Calculated properties

TiC [P63/mmc], at 6 GPa by PBEsol+DMFT => Sommerfeld coefficient 1.352 mJ/(mol K²); vs measured: TiC (B1 (NaCl type), Fm-3m) at ambient pressure: Sommerfeld coefficient 0.51 mJ/(mol K²)
BaMgBiF (barium magnesium bismuth fluoride) [P4/nmm] by r2SCAN+rVV10 => vibrational entropy S_vib at T = 50 K 24.0 J/(mol K), vibrational entropy S_vib at T = 100 K 60.8 J/(mol K), vibrational entropy S_vib at T = 200 K 116.4 J/(mol K), vibrational entropy S_vib at T = 298 K 153.6 J/(mol K), vibrational entropy S_vib at T = 600 K 221.2 J/(mol K), vibrational entropy S_vib at T = 1000 K 272.0 J/(mol K)
Ni8Al [I4/mmm], on the lattice of Cr8Al by PBEsol+DMFT => Sommerfeld coefficient 85.905 mJ/(mol K²)
Ti-Al compound Ti₄Al [I4/mmm] by PBEsol+DMFT => Sommerfeld coefficient 19.500 mJ/(mol K²)
SnPbSi2O8 [C2/m] by DFT (PBEsol) => lowest optical phonon frequency at Γ (imaginary shown as negative) 91.63 cm-1, mean coefficient of linear thermal expansion at T = 300 K 5.248 ppm/K, mean Gruneisen parameter ⟨γ⟩ (300 K) 1.216, Cp at 300 K 212.9 J/(mol K), entropy at 298.15 K 189.0 J/(mol K)
CaYIr2Ge4 [Immm] by r2SCAN meta-GGA => convex hull distance ΔE_hull 28 meV/atom, E_coh 5.24 eV/atom, total DOS at the Fermi energy 0.31 per eV per atom, bare Sommerfeld coefficient 5.84 mJ/(mol K²), mass density 8.81 g/cm3, formation energy per atom including spin-orbit coupling -0.739 eV/atom
ZrCoGe (zirconium cobalt germanide) [P4/nmm], (001) slab, 12.8 Å slab by PBEsol+DMFT => Sommerfeld coefficient 9.057 mJ/(mol K²)
Sc3GaO [Cmcm] by r2SCAN meta-GGA => CV,m at 50 K 18.0 J/(mol K), CV,m at 100 K 57.5 J/(mol K), CV,m at 200 K 98.0 J/(mol K), CV,m at 298 K 111.0 J/(mol K), CV,m at 600 K 121.0 J/(mol K), CV,m at 1000 K 123.5 J/(mol K)
Sr₂Pt₇ZnP₃ (strontium platinum zinc phosphide) [I4̄m2] by r2SCAN meta-GGA => convex hull distance ΔE_hull 8 meV/atom, E_coh 5.12 eV/atom, total DOS at the Fermi energy 0.41 per eV per atom, bare Sommerfeld coefficient 12.7 mJ/(mol K²), mass density 12.51 g/cm3, formation energy per atom including spin-orbit coupling -0.857 eV/atom
Na2LiAlP2 [Cmce] by r2SCAN meta-GGA => CV,m at 50 K 24.0 J/(mol K), CV,m at 100 K 67.8 J/(mol K), CV,m at 200 K 114.6 J/(mol K), CV,m at 298 K 131.4 J/(mol K), CV,m at 600 K 144.6 J/(mol K), CV,m at 1000 K 147.6 J/(mol K)
Y₃CuTe₅ (yttrium copper telluride) [Cmcm] by r2SCAN, quasi-harmonic to first order, at constant pressure, with the electrons' part, if any => heat capacity at constant pressure at 300 K (r2SCAN) 221.4 J/(mol K)
Cs₄(CN)I₃ [Cm] by r2SCAN, harmonic, at constant volume => harmonic heat capacity CV at 298 K (r2SCAN) 214.2 J/(mol K)
Sc-Pd-Ni compound Sc₄PdNi₃ [R3̄m] by PBEsol+DMFT => Sommerfeld coefficient 14.592 mJ/(mol K²)
BiAsO3 [Pna21] by a learned potential, harmonic, on a structure that the potential relaxed and DFT didn't => edge ratio ν_high/ν_low of the lowest-lying vibrational band gap predicted by an ML potential (1 for a gapless spectrum) 1.1, zero-point vibrational energy (ZPVE) from a machine-learning interatomic potential 60.1 meV/atom, vibrational entropy at 298 K by a learned potential 126.5 J/(mol K)
NdRh₄B₄ (neodymium rhodium boride) [P4₂/nmc] by r2SCAN meta-GGA => CV,m at 50 K 40.5 J/(mol K), CV,m at 100 K 95.4 J/(mol K), CV,m at 200 K 158.4 J/(mol K), CV,m at 298 K 187.2 J/(mol K), CV,m at 600 K 213.3 J/(mol K), CV,m at 1000 K 220.5 J/(mol K)
Mg-Zr-Pd compound MgZrPd₂ [P4/mmm] by PBEsol+DMFT => Sommerfeld coefficient 6.620 mJ/(mol K²)
Pt-Ag-Au compound PtAgAu [C2/m] by r2SCAN meta-GGA => convex hull distance ΔE_hull 42 meV/atom, E_coh 4.01 eV/atom, total DOS at the Fermi energy 0.40 per eV per atom, bare Sommerfeld coefficient 2.82 mJ/(mol K²), mass density 16.69 g/cm3, formation energy per atom including spin-orbit coupling -0.016 eV/atom
Mg-In-Bi compound Mg₃In₁₂Bi [P4/mmm] by r2SCAN meta-GGA => E_coh 2.30 eV/atom, total DOS at the Fermi energy 0.41 per eV per atom, bare Sommerfeld coefficient 15.4 mJ/(mol K²), mass density 6.82 g/cm3, formation energy per atom including spin-orbit coupling -0.037 eV/atom
Pd₈SbP₂ [C2/m] by r2SCAN meta-GGA => convex hull distance ΔE_hull 26 meV/atom, E_coh 4.30 eV/atom, total DOS at the Fermi energy 0.32 per eV per atom, bare Sommerfeld coefficient 8.2 mJ/(mol K²), mass density 10.24 g/cm3, formation energy per atom including spin-orbit coupling -0.461 eV/atom
Co-Pt compound Co₅Pt₄ [I4/mmm] by r2SCAN meta-GGA => convex hull distance ΔE_hull 61 meV/atom, E_coh 5.22 eV/atom, total DOS at the Fermi energy 0.56 per eV per atom, bare Sommerfeld coefficient 11.79 mJ/(mol K²), mass density 15.13 g/cm3, formation energy per atom including spin-orbit coupling -0.065 eV/atom
RbK₂Cu₂Cl₇ (rubidium potassium copper chloride) [I4/mmm] by r2SCAN+U+rVV10 => convex hull distance ΔE_hull 35 meV/atom, total DOS at the Fermi energy 0.14 per eV per atom, bare Sommerfeld coefficient 4.1 mJ/(mol K²), mass density 3.08 g/cm3
ZnPtTeO6 [P-31c] by r2SCAN meta-GGA => vibrational entropy S_vib at T = 50 K 9.9 J/(mol K), vibrational entropy S_vib at T = 100 K 38.7 J/(mol K), vibrational entropy S_vib at T = 200 K 102.6 J/(mol K), vibrational entropy S_vib at T = 298 K 160.2 J/(mol K), vibrational entropy S_vib at T = 600 K 290.7 J/(mol K), vibrational entropy S_vib at T = 1000 K 398.7 J/(mol K)
Sr₂NiGa₃Ge₄ (strontium nickel gallium germanide) [P4̄m2] by r2SCAN meta-GGA => convex hull distance ΔE_hull 137 meV/atom, E_coh 3.58 eV/atom, total DOS at the Fermi energy 0.32 per eV per atom, bare Sommerfeld coefficient 7.5 mJ/(mol K²), mass density 5.98 g/cm3
Ba₂SnGeN [P2₁/m] by r2SCAN+rVV10 => convex hull distance ΔE_hull 39 meV/atom, E_coh 4.12 eV/atom, total DOS at the Fermi energy 0.30 per eV per atom, bare Sommerfeld coefficient 3.55 mJ/(mol K²), mass density 5.54 g/cm3, formation energy per atom including spin-orbit coupling -0.766 eV/atom